| Formula | Space group | System | Theory | Remark | Result |
|---|---|---|---|---|---|
| PbCdSn2Te4 | P2/m | -1.6% strain applied along the [001] axis | DFT-PBEsol | - | min. optical phonon freq. at Γ (imag. as negative) 25.67 1/cm |
| CoCu3 | I4/mmm | - | DFT-PBEsol | - | min. optical phonon freq. at Γ (imag. as negative) 190.0 1/cm |
| stannite Cu2HgSnS4 | - | -2.4% strain applied along the [100] axis | MACE-MPA-0 (machine-learned potential) | - | min. optical phonon freq. at Γ (imag. as negative) 44.04 1/cm |
| Ba2LaRuO6 | R-3 | ε = +2% along [11-20], all other strain components zero | DFT-r2SCAN | not the ground state | min. optical phonon freq. at Γ (imag. as negative) 41.24 1/cm |
| stannite Ag2ZnSnS4 | - | biaxially strained by +1% in the (001) plane | PET-OMAD-S (machine-learned potential) | - | min. optical phonon freq. at Γ (imag. as negative) 51.44 1/cm |
| ordered ZnSe0.375Te0.625 | P3m1 | - | PET-OMAD-S (machine-learned potential) | - | min. optical phonon freq. at Γ (imag. as negative) 21.38 1/cm; directionally averaged lattice thermal conductivity κL at room temperature 8.494 W m⁻¹ K⁻¹; lattice thermal conductivity κ⊥ (normal to c) at room temperature 9.275 W m⁻¹ K⁻¹; c-axis κ_lat at room temperature 6.931 W m⁻¹ K⁻¹; average lattice thermal conductivity of the isotopically pure crystal at room temperature 8.784 W m⁻¹ K⁻¹ |
| ordered GeS1.75Te0.25 | R3m | - | DFT-HSE06 | - | min. optical phonon freq. at Γ (imag. as negative) 54.87 1/cm |
| In2Ga3AlSb6 | Pmm2 | - | PET-MAD-S 1.6 (machine-learned potential) | - | min. optical phonon freq. at Γ (imag. as negative) 37.47 1/cm; directionally averaged lattice thermal conductivity κL at room temperature 13.32 W m⁻¹ K⁻¹; average lattice thermal conductivity of the isotopically pure crystal at room temperature 13.43 W m⁻¹ K⁻¹ |